DFT results

Cs2H6InNa (#225) by G0W0 with the Bethe-Salpeter equation (from r²SCAN) (remark: estimated for the indirect exciton, with the direct one at 3.28 eV) => calculated G0W0+BSE optical gap 2.87 eV
LiClO4·H2O (C2/c) by G0W0 with the Bethe-Salpeter equation (from r²SCAN) => calculated G0W0+BSE optical gap 8.15 eV, lowest direct exciton energy (G0W0+BSE) 8.17 eV, calculated exciton binding energy E_b accounted for in the optical band gap 2.02 eV